Computed values

| Crystal | Symmetry | Method | First peak position above the first inflection point [eV] |
|---|---|---|---|
| monoclinic KCu3P3O8F6 | C2/c, no. 15 | r2SCAN | 0.4 |